Ba2TmCu3O6 (P4/mmm) by DFT-HSE06 (remark: other calculations of this phase find no net moment) -> net magnetic moment 4.00 μB per formula unit
CdPoO3 (Cc) by DFT-PBEsol -> net magnetic moment 0.00 μB per formula unit
Th2Al2C3 (Pnnm) by DFT-r2SCAN -> net magnetic moment 0.00 μB per formula unit
Pt5Ni3 (Cmm2) by WC (remark: another spin order may be lower) -> net magnetic moment 3.94 μB per formula unit
NdReBr (R-3m) by rev-vdW-DF2 (remark: 4f moments left out) -> net magnetic moment 0.00 μB per formula unit
NaSrAlH6 (P3m1) by DFT-r2SCAN -> net magnetic moment 0.00 μB per formula unit
Ga3GdO6 (Cm) by DFT-PBEsol (remark: another spin order may be lower) -> net magnetic moment 7.0 μB per formula unit
LiNi6Sn4 (R-3m) by DFT-PBE -> net magnetic moment 0.00 μB per formula unit
Na2Ca4Te2Se3 (P-3m1) by r2SCAN+rVV10 -> net magnetic moment 0.00 μB per formula unit
K4ZnP2 (R-3m) by r2SCAN+rVV10 -> net magnetic moment 0.00 μB per formula unit
Zn2GaO3(NO3) (P-3) by r2SCAN+rVV10 -> net magnetic moment 0.00 μB per formula unit
ScCuZn (Amm2) by DFT-r2SCAN -> net magnetic moment 0.00 μB per formula unit